{"compound": "rhombohedral GaPd2Ba", "space_group": "R-3m, rhombohedral", "system": "-1% biaxial strain parallel to (0001)", "method": "DFT-r2SCAN", "volume per atom [A^3/atom]": 23.4}
{"compound": "rhombohedral Hg4BeS4Te", "space_group": "R3m, rhombohedral", "method": "r²SCAN+D4", "ΔE_f [eV per atom]": -0.30}
{"compound": "monoclinic VPbTl2O4", "space_group": "P21/m, monoclinic", "method": "r²SCAN+U", "ΔE_f [eV per atom]": -1.56}
{"compound": "rhombohedral Ru4FeV3", "space_group": "R-3m, rhombohedral", "method": "r²SCAN + spin-orbit coupling", "magnetocrystalline anisotropy constant [MJ/m³]": 0.27, "magnetic anisotropy energy (MAE) [meV per magnetic atom]": 0.090, "μ₀H_a [T]": 2.1, "dimensionless magnetic hardness (κ)": 1.81, "theoretical maximum energy product [kJ/m³]": 20, "spin magnetization μ₀M [T]": 0.32}
{"compound": "tetragonal CuCaN", "space_group": "P42/mmc, tetragonal", "system": "carbon atom occupying a nitrogen lattice site, in the growth limit that most favours this defect", "method": "r²SCAN with HSE06 band edges", "formation energy at the VBM for charge state +1 [eV]": 2.09, "formation energy at the VBM for charge state -1 [eV]": 3.84}
{"compound": "monoclinic Al2InAs3", "space_group": "Cc, monoclinic", "method": "r²SCAN+rVV10", "density-of-states mass of conduction electrons [m_e]": 0.35, "conduction band effective density of states N_c at 300 K [cm^-3]": 5.2e+18, "ΔE to next CB [eV]": 0.23, "m_h* [m_e]": 0.52, "density of states effective mass of holes [m_e]": 1.4, "valence band effective density of states N_v at 300 K [cm^-3]": 4e+19}
{"compound": "X1-lanthanum oxyorthosilicate", "system": "electrons as charge carriers", "method": "r²SCAN + spin-orbit coupling", "remark": "The electrons are so heavy that they may hop rather than move in bands, which the calculation assumes", "thermoelectric power at 300 K and a carrier density of 1e+18 cm⁻³ [μV/K]": -788, "thermoelectric power at 300 K and a carrier density of 1e+19 cm⁻³ [μV/K]": -590, "thermoelectric power at 300 K and a carrier density of 1e+20 cm⁻³ [μV/K]": -392, "thermoelectric power at 300 K and a carrier density of 1e+21 cm⁻³ [μV/K]": -195}
{"compound": "monoclinic CrBa2RbBr8", "space_group": "P2/m, monoclinic", "method": "r²SCAN+U+rVV10", "per-atom electron population of the occupied Br(4p) states": 5.6, "DOS-weighted average of E − E_VBM over occupied Br 4p states [eV]": -1.54}
{"compound": "P-3m1 HfS2(0001) on I41/amd GdVO4(100)", "method": "r²SCAN+rVV10", "work per unit area to separate the interface into two free surfaces [J/m2]": 0.337, "closest atomic contact across the interface [Å]": 2.90, "interface dipole potential step ΔV [eV]": -0.255}
{"compound": "orthorhombic Ga2Te2S", "space_group": "Imm2, orthorhombic", "method": "r²SCAN+rVV10 and r²SCAN", "remark": "signs depend on the cell's orientation", "piezoelectric strain tensor component d15 [pC/N]": 8.5, "piezoelectric strain tensor component d24 [pC/N]": 14.6, "piezoelectric strain tensor component d31 [pC/N]": 0.9, "piezoelectric strain tensor component d32 [pC/N]": -0.6, "piezoelectric strain tensor component d33 [pC/N]": 3.7}
{"compound": "cubic potassium telluride", "space_group": "Fm-3m, cubic", "system": "antimony atom occupying a tellurium lattice site", "method": "r²SCAN+rVV10 with HSE06 band edges", "300 K emission peak width (FWHM) for capture of a VBM hole by the -1 charge state [eV]": 0.33}
{"compound": "monoclinic Zn2Hg2STe3", "space_group": "Pm, monoclinic", "method": "Stillinger-Weber (force field)", "lowest q = 0 optical phonon frequency ν_opt (minus sign if imaginary) [1/cm]": 32.03}
{"compound": "orthorhombic Gd3NTe3", "space_group": "Cmce, orthorhombic", "method": "r²SCAN+rVV10", "volume per atom [A^3/atom]": 27.5}
{"compound": "SrMn3O(PO4)3", "space_group": "P21/m", "method": "r²SCAN+U", "net magnetic moment μ [Bohr magnetons per atom]": 0.00}
{"compound": "melt-quenched amorphous (Al2O3)0.357(K2O)0.194(SiO2)0.248(SrO)0.202", "method": "r²SCAN+rVV10", "remark": "a learned potential made the glass", "phonon heat capacity C_v(100 K) in the harmonic approximation [J/(g K)]": 0.298, "phonon heat capacity C_v(150 K) in the harmonic approximation [J/(g K)]": 0.427, "phonon heat capacity C_v(200 K) in the harmonic approximation [J/(g K)]": 0.530, "phonon heat capacity C_v(250 K) in the harmonic approximation [J/(g K)]": 0.611, "phonon heat capacity C_v(300 K) in the harmonic approximation [J/(g K)]": 0.676, "phonon heat capacity C_v(400 K) in the harmonic approximation [J/(g K)]": 0.768}
{"compound": "YRu4B4", "space_group": "P42/n", "method": "DFT-r2SCAN", "B–B nearest-neighbor distance [Å]": 1.77, "Ru–B nearest-neighbor distance [Å]": 2.11, "Y–B nearest-neighbor distance [Å]": 2.94}
{"compound": "NaPt2Se3", "space_group": "R-3m", "method": "PET-OMat-S (machine-learned potential)", "K_0 [GPa]": 28}
{"compound": "monoclinic AgYCaSrSe4", "space_group": "P2/m, monoclinic", "method": "rSCAN", "calculated E_g (direct) [eV]": 1.695}
{"compound": "C7H7NO5U", "space_group": "P-1", "system": "(01-1) surface, ending in H (out of CH) over H, C, half a plane of C, H, C, O, C (out of CH) and HN, from the bulk band edges", "method": "DFT-HSE06", "valence band maximum below the vacuum level [eV]": 6.77}
{"compound": "melt-quenched amorphous Si64N36 (mass density 2.362 g cm⁻³)", "method": "r²SCAN+rVV10", "remark": "a learned potential made the glass", "phonon heat capacity C_v(100 K) in the harmonic approximation [J/(g K)]": 0.226, "phonon heat capacity C_v(150 K) in the harmonic approximation [J/(g K)]": 0.393, "phonon heat capacity C_v(200 K) in the harmonic approximation [J/(g K)]": 0.531, "phonon heat capacity C_v(250 K) in the harmonic approximation [J/(g K)]": 0.640, "phonon heat capacity C_v(300 K) in the harmonic approximation [J/(g K)]": 0.725, "phonon heat capacity C_v(400 K) in the harmonic approximation [J/(g K)]": 0.842}
{"compound": "orthorhombic Er2B3C2", "space_group": "Cmmm, orthorhombic", "method": "SevenNet-0 (machine-learned potential)", "polycrystalline shear modulus in the Voigt-Reuss-Hill approximation [GPa]": 56.83, "Young's modulus (Voigt–Reuss–Hill average) [GPa]": 149.0, "highest Gamma-point phonon wavenumber of the calculated cell [1/cm]": 1554, "Poisson's ratio (Voigt–Reuss–Hill average)": 0.311, "aggregate compressional wave velocity V_P [km s⁻¹]": 5.107, "polycrystalline transverse sound velocity [km s⁻¹]": 2.675}
{"compound": "tetragonal Nb2HfN", "space_group": "P4/nmm, tetragonal", "method": "DFT-HSE06", "ΔE_f [eV per atom]": -0.85}
{"compound": "orthorhombic InBiBa2Se5", "space_group": "Cmc21, orthorhombic", "method": "HSE06+D3", "calculated E_g^dir [eV]": 2.15}
{"compound": "Lu8Zr7N6", "space_group": "P-31m", "method": "DFT-r2SCAN", "calculated band gap E_g [eV]": 0.00}
{"compound": "rhombohedral caesium zirconium phosphate", "space_group": "R-3c, rhombohedral", "method": "DFT-r2SCAN", "average Bader volume of Cs [Å³]": 34.2, "average Bader volume of Zr [Å³]": 10.1, "average Bader volume of P [Å³]": 2.7, "average Bader volume of O [Å³]": 16.7}
{"compound": "monoclinic CdAg2SiSTe3", "space_group": "Cm, monoclinic", "system": "Cm ordering, 50% unlike pairs", "method": "PBEsol+D3", "calculated band gap E_g [eV]": 0.61}
{"compound": "KLiSe", "space_group": "P4/nmm", "method": "DFT-r2SCAN", "B/G": 1.61, "speed of longitudinal sound waves [km s⁻¹]": 4.13, "shear-wave speed c_s [km s⁻¹]": 2.41, "average sound speed v_avg [km s⁻¹]": 2.67, "Debye temperature T_D [K]": 274, "glass limit of κ_lat [W m-1 K-1]": 0.59}
{"compound": "monoclinic zirconium tritelluride", "space_group": "P21/m, monoclinic", "method": "PBEsol + spin-orbit coupling", "highest phonon energy ħω_max [meV]": 27}
{"compound": "cubic InNi4U", "space_group": "F-43m, cubic", "method": "DFT-r2SCAN", "net magnetic moment μ [Bohr magnetons per atom]": 0.07}
{"compound": "Ga7Sb5As2", "space_group": "R3m", "system": "at 4 GPa", "method": "AM05", "calculated band gap E_g [eV]": 0.00}
{"compound": "tetragonal Al4Ga2PtLa", "space_group": "P4/mmm, tetragonal", "method": "DFT-r2SCAN", "average Bader volume of La [Å³]": 22.8, "average Bader volume of Pt [Å³]": 39.4, "average Bader volume of Ga [Å³]": 26.7, "average Bader volume of Al [Å³]": 8.9}
{"compound": "monoclinic Cu3Ti4Sc2N3", "space_group": "C2/c, monoclinic", "method": "DFT-r2SCAN", "orbital-resolved DOS at E_F for Sc 3d (eV⁻¹ per Sc atom)": 0.70, "orbital-resolved DOS at E_F for Ti 3d (eV⁻¹ per Ti atom)": 0.95, "orbital-resolved DOS at E_F for Cu 3d (eV⁻¹ per Cu atom)": 0.19, "orbital-resolved DOS at E_F for N 2p (eV⁻¹ per N atom)": 0.095}